crystal; symmetry; theory; result
Y4NS3; I4/mmm; r²SCAN; "distance between the nearest yttrium and nitrogen atoms 2.35 Å; distance between the nearest yttrium and sulfur atoms 2.69 Å"
Zr2AgGa2; P4/mbm; r²SCAN; "nearest-neighbour spacing d(Ga–Ga) 2.52 Å; distance between the nearest silver and gallium atoms 2.61 Å; distance between the nearest zirconium and gallium atoms 2.80 Å"
LaRhCuGa2; P4/nmm; r²SCAN; "distance between the nearest copper and gallium atoms 2.48 Å; distance between the nearest rhodium and gallium atoms 2.48 Å; distance between the nearest lanthanum and rhodium atoms 3.26 Å"
LiPbBiBr6; P-31c; r²SCAN+rVV10; "distance between the nearest lithium and bromine atoms 2.73 Å; distance between the nearest bismuth and bromine atoms 2.86 Å; distance between the nearest lead and bromine atoms 3.02 Å"
NaNp2Cl8; P-1; r²SCAN+rVV10; "distance between the nearest neptunium and chlorine atoms 2.58 Å; distance between the nearest sodium and chlorine atoms 2.63 Å"
Ti3Nb2Rh2; I4/mmm; r²SCAN; "distance between the nearest titanium and rhodium atoms 2.68 Å; nearest-neighbour spacing d(Nb–Nb) 2.78 Å"
LaSbS; P4/nmm; r²SCAN+rVV10; "distance between the nearest lanthanum and sulfur atoms 2.91 Å; nearest-neighbour spacing d(Sb–Sb) 2.95 Å"
NaC3H2O3N3·H2O; P-1; r²SCAN+rVV10; "distance between the nearest oxygen and hydrogen atoms 0.98 Å; distance between the nearest nitrogen and hydrogen atoms 1.03 Å; distance between the nearest carbon and oxygen atoms 1.24 Å; distance between the nearest carbon and nitrogen atoms 1.34 Å; distance between the nearest sodium and oxygen atoms 2.30 Å"
CsPbSn; P4/nmm; r²SCAN; "distance between the nearest lead and tin atoms 3.15 Å; distance between the nearest cesium and tin atoms 3.99 Å"
ZnH2SBr2; Cmc2_1; r²SCAN+rVV10; "distance between the nearest hydrogen and sulfur atoms 1.39 Å; distance between the nearest hydrogen and bromine atoms 2.29 Å; distance between the nearest zinc and bromine atoms 2.31 Å"
Cu4Sb; I4/m; r²SCAN; "nearest-neighbour spacing d(Cu–Cu) 2.54 Å; distance between the nearest copper and antimony atoms 2.68 Å"
Ba2Cu3O5; Cmmm; r²SCAN; "distance between the nearest copper and oxygen atoms 1.88 Å; distance between the nearest barium and oxygen atoms 2.77 Å"
C14H8Mn2N2O10; P2_1/c; r²SCAN+rVV10; "distance between the nearest hydrogen and oxygen atoms 0.98 Å; distance between the nearest hydrogen and carbon atoms 1.08 Å; distance between the nearest carbon and oxygen atoms 1.25 Å; distance between the nearest nitrogen and carbon atoms 1.33 Å; nearest-neighbour spacing d(C–C) 1.38 Å; distance between the nearest manganese and oxygen atoms 2.10 Å"
SrRu2Zn2B; P4/mmm; r²SCAN; "distance between the nearest ruthenium and boron atoms 2.10 Å; distance between the nearest ruthenium and zinc atoms 2.56 Å; distance between the nearest strontium and boron atoms 2.83 Å"
C15H12Cl2N2O3; Cc; r²SCAN+rVV10; distance between the nearest carbon and chlorine atoms 1.73 Å
Tl2LaHoS4; P2/m; r²SCAN+rVV10; "distance between the nearest holmium and sulfur atoms 2.74 Å; distance between the nearest lanthanum and sulfur atoms 2.86 Å; distance between the nearest thallium and sulfur atoms 3.18 Å"